When Ir4 Rh1 (R$\bar{3}$m, rhombohedral) is calculated with r2SCAN meta-GGA, the magnetic moment is 0.00 μB per atom. When Pb substituting for Al (site 6 of 6) in Al6P3As2Sb (Pm) (1 in 12) is calculated with r2SCAN+rVV10, the calculated electronic gap between occupied and empty levels is 0.000 eV. When Cl1 H6 N2 Zn1 (C2/c, monoclinic) is calculated with r2SCAN+rVV10, the T$_{lum}$ (film thickness 10 nm) is 97 %, the energy width ΔE of the hyperbolic window is 1.36 eV and the mean ε2 over 800–2500 nm (interband only, no Drude term) is 0.00. When pyroxene-type BiGaO$_3$ (biaxial ε$_∥$ = +1.5%, (010) plane) is calculated with PET-OMAD-S (machine-learned potential), the E$_{strained}$ − E$_{unstrained}$ is 2.374 meV atom⁻¹ and the average in-plane stress (tensile positive) is 1.803 GPa. When KMoO3(IO3) (P21/c) is calculated with r2SCAN meta-GGA, the ε$_∞$ is 3.61, the ionic dielectric constant is 8.51, the real part of the refractive index is 1.90, the birefringence Δn is 0.295, the sub-bandgap reflectance is 0.096 and the electronic polarizability α$_e$ is 15.6 Å³ per formula unit. When Co1 O8 Ta2 Zn2 (C2/c, monoclinic) is calculated with Boltzmann equation in r2SCAN, the r2SCAN BTE coherent share of κ$_{lat}$ at 300 K is 12.66 % and the average frequency-normalised phonon broadening at 300 K at the r2SCAN level is 2.5 %. We ran HSE06 hybrid DFT on Ge2 Mg1 O7 Ti1 (C2, monoclinic) and found that its calculated lowest direct bandgap is 5.369 eV. When monoclinic HfZrO$_4$ (10$\bar{2}$) [ferroelectric hafnia (210)] deposited on ScAl$_3$N$_4$ (010) [wurtzite (11-20)] is calculated with r2SCAN+rVV10 with HSE06 band edges, the valence-band edge of HfZrO$_4$ above that of ScAl$_3$N$_4$ is -1.42 eV and the conduction-band edge of HfZrO$_4$ above that of ScAl$_3$N$_4$ is -0.74 eV. When palladium phosphide sulfide (PdPS) (Pbcn, orthorhombic) (temperature: 300) is calculated with r2SCAN+rVV10, the LTC in the direction of easiest heat flow at 300 K from the phonon Boltzmann equation at the r2SCAN level is 35.38 W/m·K, the isotropic average of the lattice thermal conductivity tensor at 300 K without isotopic disorder (phonon Boltzmann equation, r2SCAN meta-GGA) is 23.79 W/m·K, the four-phonon contribution to the total scattering rate of heat-carrying phonons at 300 K (BTE, r2SCAN) is 6.1 %, the thermal-conductivity-weighted median phonon mean free path at 300 K from r2SCAN BTE calculations is 188.9 nm, the lattice thermal conductivity κ$_a$ at 300 K from r2SCAN BTE calculations is 3.64 W/m·K and the BTE-calculated b-direction phonon thermal conductivity κ$_{ph}$ at 300 K in r2SCAN is 29.84 W/m·K. We ran r2SCAN+rVV10 on As3 Sb1 Te6 (P2$_1$/m, monoclinic) and found that its V$_{zz}$ at the Sb nucleus is 8.15 ×10²¹ V/m², its (V$_{xx}$ − V$_{yy}$)/V$_{zz}$ at the Sb site is 0.86, its magnitude of the Sb quadrupole coupling constant is 107 MHz and its frequency of the uppermost Sb NQR line is 28.9 MHz. We ran PET-MAD-S 1.6+D3(BJ) (machine-learned potential) on Br1 H1 I1 La1 (R3m, rhombohedral) (in the LaFBrI lattice) and found that its lowest q = 0 optical phonon frequency ν$_{opt}$ (minus sign if imaginary) is 74.90 cm⁻¹. When CoFe8 (I4/mmm) is calculated with HSE06 hybrid DFT, the calculated band gap E$_g$ is 0.00 eV. When Au5 La1 S4 (P$\bar{1}$, triclinic) is calculated with r2SCAN meta-GGA, the formation energy relative to the convex hull is 89 meV atom⁻¹, the E$_{coh}$ per atom is 3.91 eV/atom, the density is 8.85 g cm⁻³ and the formation energy with SOC is -0.610 eV/atom. When C2 La1 Li1 N4 (P2$_1$/m, monoclinic) is calculated with r2SCAN meta-GGA, the single-axis rms displacement u$_{rms}$ (Li, 0 K) is 0.085 angstrom, the single-axis rms displacement u$_{rms}$ (La, 0 K) is 0.034 angstrom, the single-axis rms displacement u$_{rms}$ (C, 0 K) is 0.058 angstrom and the single-axis rms displacement u$_{rms}$ (N, 0 K) is 0.064 angstrom. We ran r2SCAN meta-GGA on Cu3 Ni1 Sn4 Sr2 (P$\bar{4}$m2, tetragonal) and found that its real part of the relative permittivity at 633 nm is -6.7 and its imaginary part of the dielectric constant at a wavelength of 633 nm is 9.7. We ran r2SCAN+rVV10 on Cs2 Se1 Te2 Ti1 (P$\bar{1}$, triclinic) and found that its electron mass 7° off the a-axis is 24 mₑ. We ran r2SCAN meta-GGA on Sc3GeN (Pm-3m) (at 3 GPa) and found that its average DOS within approximately ±0.2 eV of the Fermi level is 0.542 states/eV per atom. When F6 Hg2 Ir1 (P4$_2$/mnm, tetragonal) is calculated with HSE06 hybrid DFT, the calculated band gap E$_g$ is 1.92 eV. We ran r2SCAN+rVV10 with HSE06 band edges on FeF$_2$ (101) deposited on TiO$_2$ (101) [P4$_2$/mnm], fit 2 and found that its valence-band edge of FeF$_2$ above that of TiO$_2$ is 1.26 eV and its conduction-band edge of FeF$_2$ above that of TiO$_2$ is 1.59 eV. We ran r2SCAN meta-GGA on Cu2 Hf1 In1 (Fm$\bar{3}$m, cubic) (remark: metallic, and in good metals electrons carry most of the heat) and found that its electron thermal conductivity k$_e$ at 300 K (WF law) is 58 W/m·K, its K/μ is 2.41, its longitudinal elastic wave velocity (v$_l$) is 4.41 km s⁻¹, its v$_t$ is 2.28 km s⁻¹, its average sound velocity is 2.55 km s⁻¹, its characteristic Debye temperature Θ is 301 K and its κ$_L$,min is 0.79 W/m·K. When Cu2MgSiS4 (Pmn21) is calculated with r2SCANh, the ε(0) is 7.6. We ran r2SCAN+rVV10 on calcium selenite (CaSeO$_3$) (P2$_1$/c, monoclinic) and found that its formation energy relative to the convex hull is 57 meV atom⁻¹, its E$_{coh}$ per atom is 4.73 eV/atom and its density is 3.42 g cm⁻³. When B1 Mg3 Rh3 Zn2 (P$\bar{6}$2m, hexagonal) is calculated with r2SCAN meta-GGA, the wavelength of the dip in reflectivity is 520 nm and the dip reflectance is 47 %. We ran r2SCAN with HSE06 band edges on a crystalline Ti$_3$TaC$_4$ electrode on amorphous HfO$_2$, with 2 interfacial O atoms per nm² (remark: a learned potential made the glass; doubtful) and found that its hole injection barrier is 4.393 eV. We ran r2SCAN meta-GGA on Nb4 Pb1 Zr2 (I4/mmm, tetragonal) and found that its density is 8.96 g cm⁻³, its formation energy ΔE$_{cp}$ relative to the most competing phases is 94 meV atom⁻¹, its E$_{coh}$ per atom is 5.73 eV/atom and its DOS at the Fermi level is 0.95 per eV per atom. When Au1 Os2 Sc3 (P4/mmm, tetragonal) is calculated with HSE06 hybrid DFT, the calculated band gap E$_g$ is 0.00 eV. We ran r2SCAN+rVV10 on Cu3 S3 V1 (C2/m, monoclinic) and found that its largest local moment is 1.92 μB, its magnetization is 0.22 T, its Fermi-level spin polarization magnitude is 99 % and its energy gain of the FM state over the most stable alternative spin configuration is 7.5 meV per magnetic atom. We ran r2SCAN meta-GGA on Ba1 Ge2 P2 (P4$_2$mc, tetragonal) and found that its single-axis rms displacement u$_{rms}$ (Ba, 0 K) is 0.044 angstrom, its single-axis rms displacement u$_{rms}$ (Ge, 0 K) is 0.041 angstrom and its single-axis rms displacement u$_{rms}$ (P, 0 K) is 0.052 angstrom. We ran r2SCAN meta-GGA on Au4 Ca1 Mg2 Y1 (P4/mmm, tetragonal) and found that its d$_{NN}$(Mg–Au) is 2.97 angstrom, its d$_{NN}$(Y–Au) is 2.97 angstrom and its d$_{NN}$(Ca–Au) is 3.02 angstrom. We ran r2SCAN meta-GGA on Ca1 Ga2 Mg4 (P4$_2$/mnm, tetragonal) and found that its ε″ (interband, 3 eV) is 11 and its ε″ (interband, 5 eV) is 3.2. When Al1 Ta1 (Cmcm, orthorhombic) is calculated with r2SCAN meta-GGA, the Ta 5d PDOS per atom integrated over occupied states is 4.1, the centre of gravity of the occupied Ta 5d states with respect to the Fermi energy is -2.26 eV, the Al 3p PDOS per atom integrated over occupied states is 2.3 and the centre of gravity of the occupied Al 3p states with respect to the Fermi energy is -3.74 eV. Measurements on PtS (P42/mmc) find a formation enthalpy of -82.4 kJ/mol, or -0.427 eV/atom (cooperite, 298.15 K). When PtS (P42/mmc) is calculated with OFR2, the ΔE$_f$ is -0.46 eV/atom.